Li4RhIn (P2_1/m, #11) by r2SCAN meta-GGA → rhodium electric field gradient (Vzz) -6.30 ×10²¹ V/m², electric field gradient asymmetry η at the rhodium nucleus 0.09, indium electric field gradient (Vzz) -25.8 ×10²¹ V/m², electric field gradient asymmetry η at the indium nucleus 0.05, absolute value of the nuclear quadrupole coupling constant of indium 481 MHz, highest In NQR frequency 80.2 MHz
NaCeTiO4 (P4/nmm, #129) by r2SCAN+U → sodium electric field gradient (Vzz) -0.46 ×10²¹ V/m², electric field gradient asymmetry η at the sodium nucleus 0.15, absolute value of the nuclear quadrupole coupling constant of sodium 1.17 MHz, highest Na NQR frequency 0.586 MHz, titanium electric field gradient (Vzz) 2.36 ×10²¹ V/m², electric field gradient asymmetry η at the titanium nucleus 0.07
Ta4FeGe3 (I4/mcm) by r2SCAN meta-GGA → tantalum electric field gradient (Vzz) 11.9 ×10²¹ V/m², electric field gradient asymmetry η at the tantalum nucleus 0.41, absolute value of the nuclear quadrupole coupling constant of tantalum 915 MHz, highest Ta NQR frequency 193 MHz, iron electric field gradient (Vzz) -5.29 ×10²¹ V/m², electric field gradient asymmetry η at the iron nucleus 0.00
LaPdSi3 (P2/m, #10) by r2SCAN meta-GGA → lanthanum electric field gradient (Vzz) 2.32 ×10²¹ V/m², electric field gradient asymmetry η at the lanthanum nucleus 0.98, absolute value of the nuclear quadrupole coupling constant of lanthanum 11.6 MHz, highest La NQR frequency 2.22 MHz, palladium electric field gradient (Vzz) -4.84 ×10²¹ V/m², electric field gradient asymmetry η at the palladium nucleus 0.29